{"formula": "melt-quenched amorphous Fe0.6Co0.24B0.16", "xc": "DFT (r2SCAN)", "remark": "a learned potential made the glass; some cells are partly ordered", "S_vib at T = 300 K [k_B per atom]": 3.14, "phonon zero-point energy [meV per atom]": 46.3}
{"formula": "Heusler Pd2TiSn", "sg": "Fm-3m, #225", "xc": "DFT (r2SCAN)", "energy above the convex hull [meV per atom]": 25, "atomization energy per atom [eV per atom]": 4.64, "DOS at E_F [per eV per atom]": 0.57, "γ_bare [mJ/(mol K²)]": 5.40, "calculated density [g/cc]": 9.53, "formation energy per atom including spin-orbit coupling [eV per atom]": -0.603}
{"formula": "Fe2Ge", "case": "thin film exposing the (10-10) face, thickness ~11 Å, Co replacing the outermost Fe atoms", "xc": "PBEsol+DMFT", "Sommerfeld coefficient [mJ/(mol K²)]": 73.59}
{"formula": "Rb2AgTaS4", "sg": "Fddd, #70", "xc": "r²SCAN+rVV10", "vibrational entropy at 50 K [J/(mol K)]": 67.2, "vibrational entropy at 100 K [J/(mol K)]": 143.2, "vibrational entropy at 200 K [J/(mol K)]": 249.6, "vibrational entropy at 298 K [J/(mol K)]": 320.8, "vibrational entropy at 600 K [J/(mol K)]": 454.4, "vibrational entropy at 1000 K [J/(mol K)]": 555.2}
{"formula": "YRu2P2", "sg": "I4/mmm, #139", "xc": "PBEsol+DMFT", "Sommerfeld coefficient [mJ/(mol K²)]": 4.955}
{"formula": "MgRu2O6", "sg": "P-31m", "xc": "DFT (r2SCAN)", "Cv (T = 50 K) [J/(mol K)]": 19.8, "Cv (T = 100 K) [J/(mol K)]": 60.3, "Cv (T = 200 K) [J/(mol K)]": 128.7, "Cv (T = 298 K) [J/(mol K)]": 167.4, "Cv (T = 600 K) [J/(mol K)]": 207.0, "Cv (T = 1000 K) [J/(mol K)]": 217.8}
{"formula": "Hf4NbS8Te2", "sg": "P3m1, #156", "case": "ε = +2% along [11-20], all other strain components zero", "xc": "PBEsol+DMFT", "Sommerfeld coefficient [mJ/(mol K²)]": 12.57}
{"formula": "BaSrPtZn", "sg": "R3m, #160", "xc": "r²SCAN+rVV10", "energy above the convex hull [meV per atom]": 0.0, "atomization energy per atom [eV per atom]": 3.59, "DOS at E_F [per eV per atom]": 0.51, "γ_bare [mJ/(mol K²)]": 4.80, "calculated density [g/cc]": 5.83, "formation energy per atom including spin-orbit coupling [eV per atom]": -0.571}
{"formula": "Ti4O5(001)", "sg": "I4/m, #87", "case": "4.1 Å thick film", "xc": "PBEsol+DMFT", "Sommerfeld coefficient [mJ/(mol K²)]": 10.242}
{"formula": "Nb2V3W", "sg": "R-3m, #166", "xc": "DFT (r2SCAN)", "energy above the convex hull [meV per atom]": 0.0, "atomization energy per atom [eV per atom]": 5.90, "DOS at E_F [per eV per atom]": 0.44, "γ_bare [mJ/(mol K²)]": 6.18, "calculated density [g/cc]": 9.23, "formation energy per atom including spin-orbit coupling [eV per atom]": -0.087}
{"formula": "CePd2Sn2", "sg": "P21/m", "xc": "DFT (r2SCAN)", "energy above the convex hull [meV per atom]": 0.0, "atomization energy per atom [eV per atom]": 4.54, "DOS at E_F [per eV per atom]": 0.57, "γ_bare [mJ/(mol K²)]": 6.75, "calculated density [g/cc]": 8.72, "formation energy per atom including spin-orbit coupling [eV per atom]": -0.797}
{"formula": "YScGe2O7", "sg": "C2, #5", "xc": "DFT (r2SCAN)", "vibrational entropy at 50 K [J/(mol K)]": 13, "vibrational entropy at 100 K [J/(mol K)]": 51, "vibrational entropy at 200 K [J/(mol K)]": 135, "vibrational entropy at 298 K [J/(mol K)]": 207, "vibrational entropy at 600 K [J/(mol K)]": 367, "vibrational entropy at 1000 K [J/(mol K)]": 499}
{"formula": "Ni4IrPt3", "sg": "C2/m, #12", "xc": "DFT (r2SCAN)", "energy above the convex hull [meV per atom]": 33, "atomization energy per atom [eV per atom]": 5.42, "DOS at E_F [per eV per atom]": 0.98, "γ_bare [mJ/(mol K²)]": 18.48, "calculated density [g/cc]": 16.17, "formation energy per atom including spin-orbit coupling [eV per atom]": -0.068}
{"formula": "Mg2Ag12Ga7", "sg": "P-3", "xc": "DFT (r2SCAN)", "energy above the convex hull [meV per atom]": 13, "atomization energy per atom [eV per atom]": 2.79, "DOS at E_F [per eV per atom]": 0.30, "γ_bare [mJ/(mol K²)]": 15.1, "calculated density [g/cc]": 8.44}
{"formula": "SrLa3As4", "sg": "P2/c, #13", "xc": "r²SCAN+rVV10", "energy above the convex hull [meV per atom]": 74, "atomization energy per atom [eV per atom]": 4.99, "DOS at E_F [per eV per atom]": 0.76, "γ_bare [mJ/(mol K²)]": 14.24, "calculated density [g/cc]": 5.59}
{"formula": "Cu2AuZnAl", "sg": "P21/m, #11", "xc": "DFT (r2SCAN)", "energy above the convex hull [meV per atom]": 89, "atomization energy per atom [eV per atom]": 3.41, "DOS at E_F [per eV per atom]": 0.30, "γ_bare [mJ/(mol K²)]": 3.55, "calculated density [g/cc]": 9.21, "formation energy per atom including spin-orbit coupling [eV per atom]": -0.168}